PBE+D3(BJ) run on MoSeTe (P-3m1), sheet, 4 layers finished: energy of cleavage = 0.6 J/m^2
r²SCAN+rVV10 run on KCdAlSb2 (Cmme) finished: magnetic moment per atom = 0.0 Bohr magnetons per atom
r²SCAN+rVV10 run on NaLaRhH6 (F-43m) finished: density = 4.67 g/cc, energy relative to competing phases = -5 meV/atom, cohesive energy per atom = 3.35 eV per atom, density of states at the Fermi level = 0.16 per eV per atom
PBEsol+DMFT at 600 K run on CsCrF3 (P3121), double counting: following, kelvin: 600 finished: smaller of the magnetic-ion shares of the valence and conduction band edge states in DMFT, taken as 0 when no gap exists or a wide band sets it = 92 %
r²SCAN with the coupling to phonons run on LuThNH3 (P3m1) finished: r2SCAN Sommerfeld coefficient = 11.53 mJ/(mol K²)
DFT-PBE run on NaLaW2O8 (C2), neutral V_{O} center (site 1 of 2), pure-element reservoirs, 24-atom supercell (remark: doubtful: it relaxed to a cell whose proportions differ from the given one's by over 8%) finished: E_f = 5.4 eV
RPBE run on Ta2Ag (P-3m1) finished: N(E) within ~0.2 eV of E_F = 0.732 states/eV per atom, average band velocity magnitude at E_F = 4.860 10⁵ m/s
hybrid DFT (HSE06) run on Sr2CrPbO6 (Fm-3m) finished: largest local magnetic moment (spin contribution) = 2.206 μB